{"compound": "RhSrGe", "space_group": "P213", "method": "r2SCAN", "electric field gradient V_zz at Ge [×10²¹ V/m²]": 11.3, "Ge quadrupolar asymmetry parameter η_Q": 0.00, "magnitude of the Ge quadrupole coupling constant [MHz]": 53.3, "highest NQR transition frequency for Ge [MHz]": 8.89}
{"compound": "B19 PdTi", "space_group": "Pmma", "method": "r2SCAN", "critical temperature for antiferromagnetic order [K]": 170, "magnetic ordering temperature in the mean-field approximation [K]": 393, "Θ_CW [K]": 392, "magnon bandwidth [meV]": 513}